Computed values

1. CaFe₄P₄O₁₆ (space group P1̄): r2SCAN+U principal component of the electric field gradient at the calcium site 5.37 ×10²¹ V/m², EFG asymmetry parameter η at the Ca site 0.46, unsigned quadrupole coupling constant (QCC) of Ca 5.30 MHz, frequency of the uppermost Ca NQR line 1.11 MHz
2. Ta5Al2Sn (space group Fmmm): r²SCAN Ta 5d PDOS at EF (states/eV/Ta atom) 0.87, Al 3p PDOS at EF (states/eV/Al atom) 0.18, Sn 5s PDOS at EF (states/eV/Sn atom) 0.024, Sn 5p PDOS at EF (states/eV/Sn atom) 0.13
3. Hg₃As₂I₂ (space group P1̄): rVV10 (remark: doubtful: it relaxed to a cell whose proportions differ from the given one's by over 8%) lowest zone-center optical phonon frequency (negative if imaginary) 25.01 cm-1
4. LuNaRb₂F₆ (space group I4/m): PBEsol (remark: without LO-TO splitting) ω_max(Γ) 493 cm-1
5. Ga2TiO2 (space group P2/c): r²SCAN formation enthalpy -1.9 eV atom⁻¹
6. BaHI3O9 (space group P21/c), K on Ba's site: r2SCAN with HSE06 band edges E_ZPL (electron capture, initial charge 0) 3.60 eV, dFC (electron capture, initial charge state 0) 1.56 eV, average phonon energy for electron capture in charge state 0 47 meV, Huang–Rhys factor (lower bound) for electron capture in the 0 charge state 33.1, classical nonradiative multiphonon (NMP) barrier for electron capture in charge state 0 0.66 eV, PL peak position for radiative electron capture by the 0 charge state 2.04 eV
7. AgRh₂B (space group R3m): r²SCAN spectral width of the indefinite-permittivity range 0.00 eV, ⟨ε2^inter⟩ (800–2500 nm) 30
8. ordered ZnSnAs₀.₅P₁.₅ (space group C2), Li-for-Zn substitution, in the growth limit that most favours this defect: r2SCAN with HSE06 band edges E_form at the VBM (q = 0) 1.12 eV, E_form at the VBM (q = -1) 1.14 eV